We ran r2SCAN on copper magnesium oxide (CuMg3O4) (space group Cmmm) and found that its net moment is 0.00 μB/formula unit.

We ran r2SCAN+rVV10 on V2Ru (space group I4/mmm) and found that its net moment is 0.00 μB/formula unit.

We ran PBE on Sb2O3 (antimony trioxide) (space group Pna21) and found that its net moment is 0.00 μB/formula unit.

When CsSc3In2Se6 (space group P-1) is calculated with r2SCAN, the net moment is 0.00 μB/formula unit.

When lithium copper palladium chloride (Li2CuPdCl6) (space group P1) is calculated with r2SCAN, the net moment is 0.00 μB/formula unit.

When Mg2NiSn (space group P63/mmc) is calculated with r2SCAN, the net moment is 0.00 μB/formula unit.

When MoVP2I2 (space group P-6m2) is calculated with PBEsol (remark: doubtful; another spin order may be lower), the net moment is 2.29 μB/formula unit.

We ran r2SCAN on yttrium zirconium nitride (Y4ZrN5) (space group C2/m) and found that its net moment is 0.00 μB/formula unit.

We ran r2SCAN+rVV10 on Li3OI (space group Pm-3m) and found that its net moment is 0.00 μB/formula unit.

We ran r2SCAN+rVV10 on sodium calcium aluminum fluoride (Na2Ca3Al2F14) (space group I213) and found that its net moment is 0.00 μB/formula unit.

When TiPtS3Se (space group P3m1) is calculated with optB88-vdW, the net moment is 0.36 μB/formula unit.

We ran r2SCAN+rVV10 on the Ra-Ba-Pb compound RaBaPb (space group Pm) and found that its net moment is 0.00 μB/formula unit.